Simulation summary

compound; symmetry; method; result
TiNb6Rh2; C2/m; r2SCAN; "mean Bader charge on titanium atoms 1.24 e; mean Bader charge on niobium atoms 0.30 e; mean Bader charge on rhodium atoms -1.53 e"
iron arsenide sulfide; P2₁/c; r2SCAN; "mean Bader charge on iron atoms 0.53 e; mean Bader charge on arsenic atoms 0.08 e; mean Bader charge on sulfur atoms -0.61 e"
Tl₂TiBrCl₅; I4mm; r2SCAN+rVV10; "mean Bader charge on thallium atoms 0.80 e; mean Bader charge on titanium atoms 2.08 e; mean Bader charge on bromine atoms -0.56 e; mean Bader charge on chlorine atoms -0.62 e"
SrNi4Ge2; I4/mcm; r2SCAN; "mean Bader charge on strontium atoms 1.32 e; mean Bader charge on nickel atoms -0.23 e; mean Bader charge on germanium atoms -0.19 e"
C₅H₁₀F₂N₂; C2/c; r2SCAN+rVV10; "mean Bader charge on carbon atoms 0.64 e; mean Bader charge on hydrogen atoms 0.04 e; mean Bader charge on nitrogen atoms -1.13 e; mean Bader charge on fluorine atoms -0.68 e"
La₆SnBi; P4/mmm; r2SCAN; "mean Bader charge on lanthanum atoms 0.59 e; mean Bader charge on tin atoms -1.87 e; mean Bader charge on bismuth atoms -1.69 e"
C₁₄H₁₁ClN₂OS; P-1; r2SCAN+rVV10; "mean Bader charge on carbon atoms 0.17 e; mean Bader charge on hydrogen atoms 0.15 e; mean Bader charge on oxygen atoms -1.21 e; mean Bader charge on nitrogen atoms -1.32 e; mean Bader charge on sulfur atoms -0.02 e; mean Bader charge on chlorine atoms -0.23 e"
y-YPS; -; r2SCAN; "mean Bader charge on yttrium atoms 2.34 e; mean Bader charge on silicon atoms 3.32 e; mean Bader charge on oxygen atoms -1.62 e"